Simulation summary

WCu5 in R32
functional: MACE-MPA-0 (machine-learned potential)
lowest zone-center optical phonon frequency (negative if imaginary): 95.57 cm-1

TiAl3-type TaPd3, -1.5% (001) biaxial strain
functional: r2SCAN
lowest zone-center optical phonon frequency (negative if imaginary): 122.8 cm-1

VSi5C6 in P3m1
functional: PBEsol
lowest zone-center optical phonon frequency (negative if imaginary): 102.4 cm-1

NbIrCo in P6_3/mmc
functional: LDA
lowest zone-center optical phonon frequency (negative if imaginary): 109.6 cm-1

Sr2Au3Pb in R-3m, in the unit cell of Sr2Au3Ge
functional: PBEsol
lowest zone-center optical phonon frequency (negative if imaginary): 41.21 cm-1

B2 MnPd in Pm-3m, -2% (110) biaxial strain
functional: PBEsol
remark: not the ground state
lowest zone-center optical phonon frequency (negative if imaginary): 202.6 cm-1

KRb3Ag4Se4 in I4mm, +5.4% shear strain between [001] and [110]
functional: r2SCAN
lowest zone-center optical phonon frequency (negative if imaginary): 29.55 cm-1

ordered MoS0.5SeTe0.5 in Pm, -1% (001) biaxial strain
functional: r²SCAN+D3(BJ)
lowest zone-center optical phonon frequency (negative if imaginary): 108.3 cm-1